Crystal, Symmetry, Theory, Total magnetic moment per atom [Bohr magnetons per atom]
TlGa15S16, P3m1, HSE06+D3, 0.00